Computed values

According to HSE06 + spin-orbit coupling, free holes in cubic Cs₃(NH₃)₄F₃ in I-43d, no. 220 (remark: The holes are so heavy that they may hop rather than move in bands, which the calculation assumes) has an absolute Seebeck coefficient S(T = 300 K) at doping level N = 1e+18 cm⁻³ of 760 uV/K, an absolute Seebeck coefficient S(T = 300 K) at doping level N = 1e+19 cm⁻³ of 562 uV/K, an absolute Seebeck coefficient S(T = 300 K) at doping level N = 1e+20 cm⁻³ of 364 uV/K and an absolute Seebeck coefficient S(T = 300 K) at doping level N = 1e+21 cm⁻³ of 171 uV/K.
According to r2SCAN + spin-orbit coupling, CB electrons in orthorhombic Ca₃SbAs in Pmmn, no. 59 (remark: The undoped crystal's own electrons and holes change the coefficient by 10 μV/K or more up to 10¹⁸ per cm³ at 900 K, and the second set's often at heavier doping and lower temperature too. Those values hang on the gap, and on giving electrons and holes the same relaxation time. r2SCAN usually makes a gap too narrow. HSE06 gives these bands a gap of 1.19 eV) has an absolute Seebeck coefficient S(T = 300 K) at doping level N = 1e+18 cm⁻³ of -432 uV/K, an absolute Seebeck coefficient S(T = 300 K) at doping level N = 1e+19 cm⁻³ of -247 uV/K, an absolute Seebeck coefficient S(T = 300 K) at doping level N = 1e+20 cm⁻³ of -144 uV/K and an absolute Seebeck coefficient S(T = 300 K) at doping level N = 1e+21 cm⁻³ of -60 uV/K.